Computed values

Compound	Space group	Theory	Result
Ti2TcPd	Fm-3m	GGA-PBE	volume of the unit cell 245.0 Å³; number of atoms in the cell 16
W3AlC2	P63/mmc	PET-OMAD-S (machine-learned potential)	conventional cell volume 146.0 Å³; number of formula units Z 2
CdHgSSe	R3m	optB88-vdW	volume of the conventional unit cell (hexagonal axes) 339.5 Å³; number of formula units Z 3
Ga₂PtNiZr₈	P422	MACE-MPA-0 (machine-learned potential)	unit cell volume (12 atoms) 240.8 Å³; volume per atom 20.07 Å³
Nb2CoAu	P4/mmm	r²SCAN	cell volume 63.32 Å³; number of formula units Z 1
HfNb3C4	Cmmm	r²SCAN	conventional cell volume 184.3 Å³; number of formula units Z 2
Al₂GaBiSb₄	P-4m2	RPBE	volume of the conventional unit cell 275.5 Å³; number of atoms in the cell 8; volume per atom 34.43 Å³
cubic spinel Zn2GeO4	Fd-3m	GGA-PBEsol	unit cell volume 581.2 Å³; number of atoms in the cell 56; volume per atom 10.38 Å³
SnSi3O8	Cmmm	GGA-PBE	cell volume 218.6 Å³; number of atoms in the cell 24
EuTiO3	Pm-3m	r²SCAN	cell volume (5 atoms) 59.25 Å³
CuZnO₂H₂F₂	Fdd2	r2SCAN+rVV10	cell volume V (64 atoms) 559.4 Å³; volume per atom 8.740 Å³
double perovskite Ba2FeMoO6	Fm-3m	r²SCAN	unit cell volume (Z = 4) 524.4 Å³
PtPdCsGe₂	I4mm	r2SCAN+rVV10	volume of the conventional unit cell 258.9 Å³; number of atoms in the cell 10; volume per atom 25.89 Å³
Ca2GaSi	Amm2	SCAN	volume of the conventional unit cell (8 atoms) 198.3 Å³
Au3In2Sn3	Pm	GGA-PBE	cell volume (8 atoms) 199.9 Å³
CuMgP	P4/nmm	GGA-PBEsol	unit cell volume 88.73 Å³; number of atoms in the cell 6
Zn₄MgSSe₄	R3m	PET-OMat-S (machine-learned potential)	unit-cell volume (hexagonal axes) 706.6 Å³; number of formula units Z 3; volume per atom 23.55 Å³
Ca₇Ba₂	P-31m	r²SCAN	unit cell volume (Z = 1) 427.9 Å³
MoTaO₄	P2/c	r²SCAN	cell volume (Z = 2) 140.2 Å³
LiNbO3-type ZnGeO3	R3c	rigid-ion Morse (force field)	unit-cell volume (hexagonal axes) 283.4 Å³; number of formula units Z 6
Ag₆AuCu₃	C2	GGA-PBEsol	cell volume V 304.1 Å³; number of formula units Z 2
InPd₂Au	I4/mmm	r2SCAN+D3(BJ)-ATM	unit cell volume 132.0 Å³; number of atoms in the cell 8
Bi₂PtBa	P4/nmm	r2SCAN+rVV10	unit cell volume 248.7 Å³; number of atoms in the cell 8
EuFe₂Se₄O₁₂	P2/m	r2SCAN+U	unit cell volume 268.1 Å³; number of atoms in the cell 19